Sc4C2SI (space group No. 166) / r2SCAN meta-GGA / share of the equilibrium shape on its main form of face 72 % / elongation of the equilibrium shape 1 / sphericity of the equilibrium shape 0.55 / formation energy of a 5 nm particle -1.154 eV per atom